Simulation summary

Formula & Space group & Case & Functional & Remark & Result \\
\hline
yttrium gold oxide (YAuO$_{2}$) & R$\bar{3}$m & holes in the valence band & HSE06 + SOC & - & peak thermoelectric power factor per relaxation time at 300 K 63 ×10¹⁰ W/(m K² s); peak thermoelectric power factor per relaxation time at 600 K 100 ×10¹⁰ W/(m K² s); peak thermoelectric power factor per relaxation time at 900 K 120 ×10¹⁰ W/(m K² s) \\
La5GaTe8 & I-4 & electrons & HSE06 + SOC & - & maximum PF/τ at 300 K with a Seebeck coefficient of at least 100 μV/K in magnitude 2.6 ×10¹⁰ W/(m K² s) \\
Y3CuGeS7 & P63 & electrons & r²SCAN + SOC & - & maximum PF/τ at 300 K with a Seebeck coefficient of at least 100 μV/K in magnitude 16 ×10¹⁰ W/(m K² s) \\
K2Mg5Sn3 & I4/mmm & electrons & HSE06 + SOC & - & peak thermoelectric power factor per relaxation time at 300 K 15 ×10¹⁰ W/(m K² s); peak thermoelectric power factor per relaxation time at 600 K 32 ×10¹⁰ W/(m K² s); peak thermoelectric power factor per relaxation time at 900 K 53 ×10¹⁰ W/(m K² s) \\
BaSb$_{2}$B$_{2}$O$_{7}$ & R32 & n-type conduction & r²SCAN + SOC & - & peak thermoelectric power factor per relaxation time at 300 K 16 ×10¹⁰ W/(m K² s); peak thermoelectric power factor per relaxation time at 600 K 31 ×10¹⁰ W/(m K² s); peak thermoelectric power factor per relaxation time at 900 K 45 ×10¹⁰ W/(m K² s) \\
SiSe$_{2}$ & P2$_{1}$/c & holes in the valence band & r²SCAN + SOC & - & peak thermoelectric power factor per relaxation time at 300 K 9.1 ×10¹⁰ W/(m K² s); peak thermoelectric power factor per relaxation time at 600 K 12 ×10¹⁰ W/(m K² s); peak thermoelectric power factor per relaxation time at 900 K 14 ×10¹⁰ W/(m K² s) \\
Sr3Y(BO3)3 & R-3 & electrons & HSE06 + SOC & - & peak thermoelectric power factor per relaxation time at 300 K 3.0 ×10¹⁰ W/(m K² s); peak thermoelectric power factor per relaxation time at 600 K 7.9 ×10¹⁰ W/(m K² s); peak thermoelectric power factor per relaxation time at 900 K 13 ×10¹⁰ W/(m K² s) \\
perovskite BiRhO$_{3}$ & - & n-type conduction & r²SCAN + SOC & The undoped crystal's own electrons and holes change the coefficient by 10 μV/K or more up to 10¹⁹ per cm³ at 600 K and up to 10²⁰ at 900 K, and the second set's often at heavier doping and lower temperature too. Those values hang on the gap, and on giving electrons and holes the same relaxation time. r2SCAN usually makes a gap too narrow. HSE06 gives these bands a gap of 1.65 eV & peak thermoelectric power factor per relaxation time at 300 K 11 ×10¹⁰ W/(m K² s); peak thermoelectric power factor per relaxation time at 600 K 37 ×10¹⁰ W/(m K² s); peak thermoelectric power factor per relaxation time at 900 K 60 ×10¹⁰ W/(m K² s) \\
xenotime TbPO$_{4}$ & - & holes in the valence band & r²SCAN + SOC & - & peak thermoelectric power factor per relaxation time at 300 K 17 ×10¹⁰ W/(m K² s); peak thermoelectric power factor per relaxation time at 600 K 47 ×10¹⁰ W/(m K² s); peak thermoelectric power factor per relaxation time at 900 K 63 ×10¹⁰ W/(m K² s) \\
Li$_{2}$C$_{6}$H$_{4}$O$_{8}$S$_{2}$·2H$_{2}$O & P$\bar{1}$ & holes in the valence band & HSE06 + SOC & The holes are so heavy that they may hop rather than move in bands, which the calculation assumes & peak thermoelectric power factor per relaxation time at 300 K 5.1 ×10¹⁰ W/(m K² s); peak thermoelectric power factor per relaxation time at 600 K 4.3 ×10¹⁰ W/(m K² s); peak thermoelectric power factor per relaxation time at 900 K 3.3 ×10¹⁰ W/(m K² s) \\
ordered Mg$_{0.75}$Hg$_{0.25}$S & Pmn2$_{1}$ & n-type conduction & r²SCAN + SOC & - & peak thermoelectric power factor per relaxation time at 300 K 2.2 ×10¹⁰ W/(m K² s); peak thermoelectric power factor per relaxation time at 600 K 5.9 ×10¹⁰ W/(m K² s); peak thermoelectric power factor per relaxation time at 900 K 10 ×10¹⁰ W/(m K² s) \\
calcium tungsten nitride (Ca$_{3}$W$_{2}$N$_{6}$) & I4/mmm & holes in the valence band & HSE06 + SOC & - & peak thermoelectric power factor per relaxation time at 600 K 0.33 ×10¹⁰ W/(m K² s); peak thermoelectric power factor per relaxation time at 900 K 0.43 ×10¹⁰ W/(m K² s) \\
Zn$_{3}$Te$_{2}$Se & Cc & n-type conduction & r²SCAN + SOC & - & maximum PF/τ at 600 K with a Seebeck coefficient of at least 100 μV/K in magnitude 3.7 ×10¹⁰ W/(m K² s) \\
SmOBr & P4/nmm & holes in the valence band & r²SCAN + SOC & - & peak thermoelectric power factor per relaxation time at 300 K 12 ×10¹⁰ W/(m K² s); peak thermoelectric power factor per relaxation time at 600 K 27 ×10¹⁰ W/(m K² s); peak thermoelectric power factor per relaxation time at 900 K 39 ×10¹⁰ W/(m K² s) \\
calcium lanthanum rhodium oxide (Ca$_{3}$LaRhO$_{6}$) & R$\bar{3}$c & n-type conduction & HSE06 + SOC & - & peak thermoelectric power factor per relaxation time at 300 K 26 ×10¹⁰ W/(m K² s); peak thermoelectric power factor per relaxation time at 600 K 35 ×10¹⁰ W/(m K² s); peak thermoelectric power factor per relaxation time at 900 K 37 ×10¹⁰ W/(m K² s) \\
copper tantalum oxide (CuTaO$_{3}$) & C2/m & holes in the valence band & r²SCAN + SOC & The undoped crystal's own electrons and holes change the coefficient by 10 μV/K or more up to 10¹⁸ per cm³ at 900 K, and the second set's often at heavier doping and lower temperature too. Those values hang on the gap, and on giving electrons and holes the same relaxation time. r2SCAN usually makes a gap too narrow. HSE06 gives these bands a gap of 2.84 eV; The holes are so heavy that they may hop rather than move in bands, which the calculation assumes & peak thermoelectric power factor per relaxation time at 300 K 4.7 ×10¹⁰ W/(m K² s); peak thermoelectric power factor per relaxation time at 600 K 5.2 ×10¹⁰ W/(m K² s); peak thermoelectric power factor per relaxation time at 900 K 4.8 ×10¹⁰ W/(m K² s) \\
laurionite-type Sr(OH)I & - & holes in the valence band & r²SCAN + SOC & - & peak thermoelectric power factor per relaxation time at 300 K 18 ×10¹⁰ W/(m K² s); peak thermoelectric power factor per relaxation time at 600 K 31 ×10¹⁰ W/(m K² s); peak thermoelectric power factor per relaxation time at 900 K 41 ×10¹⁰ W/(m K² s) \\
Cu$_{2}$CdSnTeSe$_{3}$ & Cm & holes in the valence band & r²SCAN + SOC & The undoped crystal's own electrons and holes change the coefficient by 10 μV/K or more up to 10¹⁹ per cm³ at 300 K, up to 10²⁰ at 600 K and up to 10²⁰ at 900 K, and the second set's often at heavier doping and lower temperature too. Those values, of which some even have their sign reversed, hang on the gap, and on giving electrons and holes the same relaxation time. r2SCAN usually makes a gap too narrow. HSE06 gives these bands a gap of 0.53 eV & peak thermoelectric power factor per relaxation time at 300 K 9.9 ×10¹⁰ W/(m K² s); peak thermoelectric power factor per relaxation time at 600 K 33 ×10¹⁰ W/(m K² s); peak thermoelectric power factor per relaxation time at 900 K 56 ×10¹⁰ W/(m K² s) \\
calcium niobium oxide (Ca$_{2}$Nb$_{2}$O$_{7}$) & C2/m & n-type conduction & r²SCAN + SOC & - & peak thermoelectric power factor per relaxation time at 300 K 14 ×10¹⁰ W/(m K² s); peak thermoelectric power factor per relaxation time at 600 K 14 ×10¹⁰ W/(m K² s); peak thermoelectric power factor per relaxation time at 900 K 13 ×10¹⁰ W/(m K² s) \\
Sc2Rh5GeB2 & P4/mbm & electrons & r²SCAN + SOC & The undoped crystal's own electrons and holes change the coefficient by 10 μV/K or more up to 10²¹ per cm³ at 300 K, up to 10²¹ at 600 K and up to 10²¹ at 900 K, and the second set's often at heavier doping and lower temperature too. Those values hang on the overlap, and on giving electrons and holes the same relaxation time. r2SCAN can close a real gap. HSE06 gives these bands no gap & peak thermoelectric power factor per relaxation time at 300 K 2.9 ×10¹⁰ W/(m K² s); peak thermoelectric power factor per relaxation time at 600 K 9.9 ×10¹⁰ W/(m K² s); peak thermoelectric power factor per relaxation time at 900 K 20 ×10¹⁰ W/(m K² s) \\
β-SrHfS$_{3}$ & - & holes in the valence band & r²SCAN + SOC & - & peak thermoelectric power factor per relaxation time at 600 K 16 ×10¹⁰ W/(m K² s); peak thermoelectric power factor per relaxation time at 900 K 27 ×10¹⁰ W/(m K² s) \\
RhSi$_{3}$P$_{3}$ & P2$_{1}$ & n-type conduction & HSE06 + SOC & - & peak thermoelectric power factor per relaxation time at 300 K 17 ×10¹⁰ W/(m K² s); peak thermoelectric power factor per relaxation time at 600 K 38 ×10¹⁰ W/(m K² s); peak thermoelectric power factor per relaxation time at 900 K 51 ×10¹⁰ W/(m K² s) \\
As2Te2Se & R-3m & electrons & HSE06 + SOC & - & peak thermoelectric power factor per relaxation time at 300 K 21 ×10¹⁰ W/(m K² s); peak thermoelectric power factor per relaxation time at 600 K 72 ×10¹⁰ W/(m K² s); peak thermoelectric power factor per relaxation time at 900 K 130 ×10¹⁰ W/(m K² s) \\
yttrium nitride (YN) & P6$_{3}$/mmc & holes in the valence band & r²SCAN + SOC & - & peak thermoelectric power factor per relaxation time at 300 K 7.0 ×10¹⁰ W/(m K² s); peak thermoelectric power factor per relaxation time at 600 K 25 ×10¹⁰ W/(m K² s); peak thermoelectric power factor per relaxation time at 900 K 49 ×10¹⁰ W/(m K² s) \\